Simulation summary

When USi3 (space group Pm-3m) is calculated with r2SCAN, the unit cell volume (4 atoms) is 64.32 Å³.
When L10 CoPt is calculated with r2SCAN, the unit cell volume is 26.67 Å³ and the number of formula units Z is 1.
When NaLi2IrH6 (space group No. 164) is calculated with SevenNet-0 (machine-learned potential), the unit cell volume is 118.8 Å³, the number of formula units Z is 1 and the volume per atom is 11.88 Å³.
We ran HSE06 on Mo2VC2 (space group R-3m) and found that its unit cell volume (hexagonal axes) is 161.7 Å³ and its number of atoms in the cell is 15.
We ran PBE+D3(BJ) on SnReS4 (space group No. 187) and found that its unit cell volume (Z = 1) is 117.7 Å³ and its volume per atom is 19.62 Å³.
When Fe7InC2 (space group No. 225) is calculated with PBEsol, the unit cell volume (Z = 4) is 426.3 Å³.
We ran revPBE+D3(BJ) on wurtzite ZnS and found that its unit cell volume is 76.87 Å³ and its number of formula units Z is 2.
When CoRu3Sn8 (space group No. 89) is calculated with BEEF-vdW, the unit cell volume is 240.0 Å³, the number of atoms in the cell is 12 and the volume per atom is 20.00 Å³.